{"formula": "CsTl2AlF6", "sg": "I4/mmm", "xc": "r2SCAN", "average volume per atom [Å3/atom]": 18.4}
{"formula": "LiFe3O4", "sg": "P-1", "case": "start: HSE06", "xc": "DFT (HSE06)", "bandgap of the HSE06 calculation used as input to G0W0 [eV]": 0.99}
{"formula": "TiNbN2", "sg": "P-6m2", "xc": "PBEsol", "density of electronic states g(E) within roughly 0.2 eV on either side of the Fermi level [states/eV per atom]": 0.616, "Fermi-surface average of v_F [10⁵ m/s]": 2.440, "modulus of rigidity (Hill average) [GPa]": 187.6, "Young's modulus E in the Hill approximation [GPa]": 466.5, "C11 [GPa]": 555.8, "C12 [GPa]": 186.9}
{"formula": "BiSbTe3", "sg": "C2/m", "case": "isolated sheet, 2 layers", "xc": "PBE+D3(BJ)", "cleaving energy [J/m²]": 0.48}
{"formula": "VMoN2", "sg": "R-3m", "xc": "SevenNet-0 (machine-learned potential)", "lowest optical-branch frequency at the BZ center (negative for an imaginary mode) [cm-1]": -212.2}
{"formula": "RuCuNb2", "sg": "P4/mmm", "xc": "r2SCAN", "lowest optical-branch frequency at the BZ center (negative for an imaginary mode) [cm-1]": 92.44}
{"formula": "TaNiB2", "sg": "Pnma", "xc": "r2SCAN", "formation energy from the elements [eV atom⁻¹]": -0.67}
{"formula": "Ba3ZrTi2O9", "sg": "Cmm2", "case": "+0.8% biaxial strain in the (100) plane", "xc": "PBEsol", "computed minimum direct band gap [eV]": 2.349}
{"formula": "K4PdSn4", "sg": "F-43m", "xc": "r2SCAN", "magnetization M [Bohr magnetons per atom]": 0.00}
{"formula": "Be2SnS4", "sg": "I-4", "xc": "r2SCAN", "conduction-band effective mass [m_e]": 0.40}
{"formula": "D022 NbAl3", "sg": "I4/mmm", "xc": "revPBE", "density of electronic states g(E) within roughly 0.2 eV on either side of the Fermi level [states/eV per atom]": 0.130}
{"formula": "NaLiTe2", "sg": "P63/mmc", "xc": "optB86b-vdW", "remark": "doubtful: the gap is so narrow that the bands may be crossed or inverted", "computed minimum direct band gap [eV]": 0.201}